Computed values

Within HSE06, CoNiCu2 (P-6m2, No. 187) is found to have a calculated electronic band gap of 0.00 eV.

Sc2(TeO3)3 (Pnma) was studied in HSE06, where its calculated electronic band gap equals 4.57 eV.

Within HSE06, SrFeSn(PO4)3 (R-3, No. 148) is found to have a calculated electronic band gap of 4.30 eV.

Pb2ZnSe2Te (P-3m1, No. 164) (using the Pb2CdSe2Te cell parameters) was studied in HSE06, where its calculated electronic band gap equals 0.49 eV.

Within HSE06, BeCdPb2As4 (I-42m, No. 121) is found to have a calculated electronic band gap of 0.00 eV.

Within HSE06, Bi2ZnMnO6 (R3, No. 146) is found to have a calculated electronic band gap of 2.56 eV.

Within HSE06, Mg6SSe2Te3 (Pm, No. 6) is found to have a calculated electronic band gap of 2.78 eV.

MgAl2O4 (R3m, No. 160) was studied in HSE06, where its calculated electronic band gap equals 6.36 eV.

Within HSE06, Na3SiTe3 (P21/c, No. 14) is found to have a calculated electronic band gap of 2.72 eV.

The (100) surface of Y3Ni2Si2 (Immm, No. 71) (8.0 Å thick film) was studied in HSE06, where its calculated electronic band gap equals 0.00 eV.

Within HSE06, CuScOSe (P2221, No. 17) is found to have a calculated electronic band gap of 2.08 eV.

TlIrS2 (P63/mmc, No. 194) (using the CsIrS2 cell parameters) was studied in PBEsol, where its calculated electronic band gap equals 0.00 eV.

Within r2SCAN, Mn2Cu2N (P4/mmm, No. 123) is found to have a calculated electronic band gap of 0.00 eV.

Pd2AuAl (P4/mmm, No. 123) was studied in HSE03, where its calculated electronic band gap equals 0.00 eV.

zinc-blende AlAs was studied in AM05, where its calculated electronic band gap equals 1.42 eV. As measured, AlAs (F-43m) has a band gap of 2.13 eV (zincblende, 300 K, indirect).

Nb5Mn (P4/mmm) was studied in r2SCAN, where its calculated electronic band gap equals 0.00 eV.